Simulation summary

At the r2SCAN level, TaNbMnB4 (Imm2) shows an EFG tensor eigenvalue Vzz for Ta of 7.39 ×10²¹ V/m², an EFG asymmetry (Ta) of 0.54, an absolute value of the nuclear quadrupole coupling constant of tantalum of 566 MHz, a highest Ta NQR frequency of 118 MHz, an EFG tensor eigenvalue Vzz for Nb of 3.85 ×10²¹ V/m² and an EFG asymmetry (Nb) of 0.39. According to r2SCAN, the Li3PO4 (213) surface (I-42m) (remark: may be polar) has a surface energy per unit area of 1.06 J m⁻². At the r2SCAN level, Sn-119 Mossbauer data on Y6NiSn2 (P-62m) shows a Sn IS vs. CaSnO3 or SnO2 of 1.81 mm/s, a quadrupole splitting ΔEQ of Sn of -0.85 mm/s, an EFG tensor eigenvalue Vzz for Sn of 10.2 ×10²¹ V/m² and an EFG asymmetry (Sn) of 0.00. At the r²SCAN+rVV10 level, a randomly mixed alloy of As2Te2.222Se0.778 (C2/m) shows a mean atomic volume of 28.2 Å^3/atom.